{"formula": "CrSrLi3N3", "sg": "R-3", "xc": "DFT-r2SCAN", "electric field gradient V_zz at N [×10²¹ V/m²]": 1.04, "electric field gradient asymmetry η at the nitrogen nucleus": 0.79, "magnitude of C_Q(N) [MHz]": 0.513, "highest-frequency N NQR line [MHz]": 0.487}